| formula | space group | functional | result |
|---|---|---|---|
| α-quartz GeO2 | P3221 | DFT-PBEsol | unit cell volume (Z = 3) 122.6 Å³; volume per atom 13.62 Å³ |
| Co1 Mn1 Te4 Zr12 | P-62m, No. 189 | SevenNet-0 (machine-learned potential) | unit cell volume 387.1 Å³; number of formula units Z 1; volume per atom 21.51 Å³ |
| InGa2BAs4 | P3m1 | DFT-PBE | unit cell volume 181.0 Å³; number of formula units Z 1 |
| C1 Fe6 Zn2 | P4/mmm, No. 123 | DFT-r2SCAN | unit cell volume 103.1 Å³; number of formula units Z 1 |